Computed values

Crystal & Space group & Theory & Electronic density of states near the Fermi level (within about 0.2 eV) [states/eV per atom] \\
\hline
Ga$_{3}$AlTe$_{6}$ & R-3, No. 148 & r2SCAN meta-GGA & 0.262 \\